With r2SCAN+rVV10, we obtain for Fm$\bar{3}$m Ag(111)/F$\bar{4}$3m ZnSe(111)A, lattice match 3 (remark: this method failed a lab check: work of separation) a work of separation of 0.869 J/m².